Compound	Space group	Case	Theory	Result
Mo$_{3}$Co$_{2}$N	P4$_{1}$32	neutral Mo vacancy (VMo), supercell size: 24 atoms	HSE	density of electronic states g(E) within roughly 0.4 eV on either side of the Fermi level 0.394 states/eV per atom; near-E$_{F}$ spin polarization -10.98 %; net spin magnetization integrated over the cell 15.28 Bohr magnetons; largest single-site spin moment (m$_{max}$) 2.060 Bohr magnetons
Y$_{6}$FeIn$_{2}$	P$\bar{6}$2m	Ga substituting for In (GaIn), 1-in-6 replacement	r²SCAN	density of electronic states g(E) within roughly 0.4 eV on either side of the Fermi level 0.813 states/eV per atom; near-E$_{F}$ spin polarization 26.83 %; net spin magnetization integrated over the cell 3.812 Bohr magnetons; largest single-site spin moment (m$_{max}$) 2.677 Bohr magnetons
Hf$_{4}$TiNbN$_{6}$	P3m1	strained +5.4% in shear between [0001] and [1$\bar{1}$00]	GGA-PBEsol	density of electronic states g(E) within roughly 0.4 eV on either side of the Fermi level 0.335 states/eV per atom; E$_{strained}$ − E$_{unstrained}$ 22.84 meV/atom; shear stress τ 12.54 GPa
Sc2PAs	P4/mmm	neutral Li interstitial, 32-atom cell	AM05	density of electronic states g(E) within roughly 0.4 eV on either side of the Fermi level 0.170 states/eV per atom